Calculated properties

HSE06 + spin-orbit coupling gives p-type transport in cadmium selenate [Pmn21] a highest power factor over relaxation time (300 K) of 34 ×10¹⁰ W/(m K² s), a highest power factor over relaxation time (600 K) of 46 ×10¹⁰ W/(m K² s) and a highest power factor over relaxation time (900 K) of 48 ×10¹⁰ W/(m K² s). HSE06 + spin-orbit coupling gives p-type transport in ordered Mg0.2Cd0.8Se [R3m] a highest power factor over relaxation time (300 K) of 4.0 ×10¹⁰ W/(m K² s), a highest power factor over relaxation time (600 K) of 13 ×10¹⁰ W/(m K² s) and a highest power factor over relaxation time (900 K) of 28 ×10¹⁰ W/(m K² s). r2SCAN + spin-orbit coupling predicts that electrons in RbSb2 [C2/m] (remark: The undoped crystal's own electrons and holes change the coefficient by 10 μV/K or more up to 10¹⁸ per cm³ at 600 K and up to 10¹⁹ at 900 K, and the second set's often at heavier doping and lower temperature too. Those values hang on the gap, and on giving electrons and holes the same relaxation time. r2SCAN usually makes a gap too narrow. HSE06 gives these bands a gap of 0.83 eV) has a highest power factor over relaxation time (300 K) of 14 ×10¹⁰ W/(m K² s), a highest power factor over relaxation time (600 K) of 41 ×10¹⁰ W/(m K² s) and a highest power factor over relaxation time (900 K) of 63 ×10¹⁰ W/(m K² s). HSE06 + spin-orbit coupling predicts that n-type carriers in barium magnesium disilicate [P-421m] has a highest power factor over relaxation time (300 K) of 2.8 ×10¹⁰ W/(m K² s), a highest power factor over relaxation time (600 K) of 7.8 ×10¹⁰ W/(m K² s) and a highest power factor over relaxation time (900 K) of 14 ×10¹⁰ W/(m K² s). HSE gives n-type carriers in NaDySe2 [R-3m] a highest power factor over relaxation time (300 K) of 12 ×10¹⁰ W/(m K² s), a highest power factor over relaxation time (600 K) of 33 ×10¹⁰ W/(m K² s) and a highest power factor over relaxation time (900 K) of 61 ×10¹⁰ W/(m K² s). r2SCAN + spin-orbit coupling gives n-type carriers in SrPt4P6 [C2/c] (remark: The undoped crystal's own electrons and holes change the coefficient by 10 μV/K or more up to 10¹⁸ per cm³ at 600 K and up to 10¹⁹ at 900 K, and the second set's often at heavier doping and lower temperature too. Those values hang on the gap, and on giving electrons and holes the same relaxation time. r2SCAN usually makes a gap too narrow. HSE06 gives these bands a gap of 0.84 eV) a highest power factor over relaxation time (300 K) of 5.8 ×10¹⁰ W/(m K² s), a highest power factor over relaxation time (600 K) of 18 ×10¹⁰ W/(m K² s) and a highest power factor over relaxation time (900 K) of 32 ×10¹⁰ W/(m K² s). r2SCAN + spin-orbit coupling predicts that n-type carriers in LiMg2Tl [Fm-3m] (remark: The undoped crystal's own electrons and holes change the coefficient by 10 μV/K or more up to 10²¹ per cm³ at 300 K, up to 10²¹ at 600 K and up to 10²¹ at 900 K, and the second set's often at heavier doping and lower temperature too. Those values hang on the overlap, and on giving electrons and holes the same relaxation time. r2SCAN can close a real gap. HSE06 gives these bands no gap) has a highest power factor over relaxation time (300 K) of 2.2 ×10¹⁰ W/(m K² s), a highest power factor over relaxation time (600 K) of 7.5 ×10¹⁰ W/(m K² s) and a highest power factor over relaxation time (900 K) of 15 ×10¹⁰ W/(m K² s). HSE06 + spin-orbit coupling predicts that p-type transport in PbSbO2Cl [Cmcm] has a highest power factor over relaxation time (300 K) of 8.2 ×10¹⁰ W/(m K² s), a highest power factor over relaxation time (600 K) of 18 ×10¹⁰ W/(m K² s) and a highest power factor over relaxation time (900 K) of 28 ×10¹⁰ W/(m K² s).